DFT results

Cs2KMoBr6 in Fm-3m / r2SCAN meta-GGA / conventional cell volume (40 atoms): 1485 Å³
tetragonal KIr₄Zn₂As₂ in #123 / r2SCAN meta-GGA / unit cell volume (9 atoms): 161.7 Å³
Cs2Te in Fm-3m / r2SCAN+rVV10 / cell volume (Z = 4): 695.5 Å³ / volume per atom: 57.96 Å³
monoclinic CuCF₆ in #4 / r2SCAN+rVV10 / conventional cell volume (Z = 10): 944.0 Å³